C5H9Br4FeN2 in P2_1, no. 4 by r2SCAN with spin–orbit coupling -> magnetic anisotropy energy density 0.056 MJ/m³, magnetocrystalline anisotropy energy 0.11 meV per magnetic atom
BaPtIn6 in P4/mmm, no. 123 by DFT-r2SCAN -> number of 5p electrons per barium atom in filled states 5.9, occupied Ba 5p band centre relative to EF -14.11 eV, number of 5d electrons per platinum atom in filled states 9.0, occupied Pt 5d band centre relative to EF -3.36 eV, number of 5s electrons per indium atom in filled states 1.1, occupied In 5s band centre relative to EF -5.87 eV
Sb2CrO2S3 in I4/mmm, no. 139, magnetic ordering: ferromagnetic by rev-vdW-DF2 -> total magnetic moment per atom 0.34 μ_B/atom
NbMoNi2Co4 in Cmmm, no. 65 by SevenNet-0 (machine-learned potential) -> compression modulus 216 GPa